DFT results

an independent-particle absorption spectrum (r2SCAN, shifted to HSE06's gap) gives Ti$_2$ErNaO$_6$ (space group Pmn2$_1$, No. 31) (gap: HSE06, wavelength: 589, thickness: 500) (remark: 4f levels left out) a computed optical absorption edge minus bandgap of 0.09 eV, an index of refraction at 589 nm of 2.29 and a birefringence (λ = 589 nm) of 0.073.
HSEsol predicts that the (111) surface plane of ThCs$_2$Cl$_6$ (space group Fm-3m, No. 225) (18.5 Å thick film) (remark: doubtful: it includes the strain energy of another functional's geometry) has a surface energy of 0.0 J/m^2.
r2SCAN+U gives GdNiO3 (space group R-3c) a 11 component of the elastic stiffness tensor in Voigt notation of 292 GPa, a 12 component of the elastic stiffness tensor in Voigt notation of 168 GPa, a 13 component of the elastic stiffness tensor in Voigt notation of 122 GPa, a 33 component of the elastic stiffness tensor in Voigt notation of 287 GPa, a 44 component of the elastic stiffness tensor in Voigt notation of 88.8 GPa and a 14 component of the elastic stiffness tensor in Voigt notation of -7.3 GPa.
r2SCAN+rVV10 predicts that Mg$_6$Se$_7$ (space group P-3m1, No. 164) (temperature: 300) has a maximum directional lattice thermal conductivity at 300 K from the Boltzmann transport equation with r2SCAN of 2.34 W m⁻¹ K⁻¹, an isotopically pure average lattice thermal conductivity at 300 K (r2SCAN, BTE) of 2.15 W m⁻¹ K⁻¹, a relative weight of four-phonon processes in the scattering of heat-conducting phonons at 300 K (r2SCAN Boltzmann transport) of 14.6 %, a phonon MFP at 50% of cumulative κ$_L$ at 300 K from the Boltzmann transport equation with r2SCAN of 6.8 nm, an a-axis lattice thermal conductivity at 300 K (r2SCAN, phonon BTE) of 2.34 W m⁻¹ K⁻¹ and a κ$_L$ along b at 300 K (r2SCAN, phonon BTE) of 2.34 W m⁻¹ K⁻¹.
rev-vdW-DF2 gives GeSeH2 (space group Cm) (on the lattice of GeSH2) a computed E$_g$ (direct) of 2.611 eV.
r2SCAN gives TaNi$_2$LaO$_6$ (space group R3, No. 146) (remark: doubtful) a directionally averaged hole effective mass (harmonic mean) of 3.487 m₀.
HSE06 predicts that NiBi$_2$TeO$_8$ (space group Cmmm, No. 65) has a computed energy band gap of 0.0 eV.
r2SCAN predicts that HoTaO4 (space group C2/c) (remark: 4f levels left out) has an E above hull of 0.0 meV atom⁻¹, a density of 9.39 g cm⁻³ and an energy of formation including the spin-orbit interaction of -3.573 eV per atom.
r2SCAN+rVV10 predicts that the rhombohedral InSe(0001)/tetragonal ZrO$_2$(101) interface has a work per unit area to separate the interface into two free surfaces of 0.287 J/m^2, a shortest interatomic distance across the interface of 3.13 Å and an interface dipole potential step ΔV of 0.00380 eV.
r2SCAN+rVV10 with HSE06 band edges gives Al substituting for Si (Al$_\text{Si}$) in SnSiSe$_3$ (space group P2$_1$/c, No. 14) (under the most favorable growth conditions for the defect) (remark: further charges may be stable) a formation energy E$_f$ of the defect with charge +1 for a Fermi level at the top of the valence band of 1.01 eV, a formation energy E$_f$ of the defect with charge 0 for a Fermi level at the top of the valence band of 0.59 eV and a formation energy E$_f$ of the defect with charge -1 for a Fermi level at the top of the valence band of 0.84 eV.
r2SCAN predicts that Ag$_3$ClF$_2$ (space group Pmmn, No. 59) has a density of 6.61 g cm⁻³.
r2SCAN+rVV10 with HSE06 band edges gives H in an interstitial position (H$_\text{i}$) in Li$_2$KAsSe$_4$ (space group I-42m, No. 121) (under the most favorable growth conditions for the defect) a formation energy E$_f$ of the defect with charge +1 for a Fermi level at the top of the valence band of 0.44 eV.
PET-OMAD-S (machine-learned potential) gives ZrAuIn (space group P42/mmc) a total-energy difference E − E(ordered F-43m) of 303.0 meV atom⁻¹.
vdW-DF-C09 gives InGaZnO4 (space group R3m) (+3% shear strain between [11-20] and [1-100]) (remark: doubtful) a directionally averaged hole effective mass (harmonic mean) of 1.085 m₀.
PBEsol predicts that Al$_2$In$_3$N$_4$As (space group Cm, No. 8) has a DOS within ~0.4 eV of E$_F$ of 0.075 states/eV per atom.
r2SCAN gives Zn$_2$Au$_4$Ni (space group I4/mmm, No. 139) a real part of the dielectric constant at a wavelength of 633 nm of -17 and an ε″(633 nm) of 26.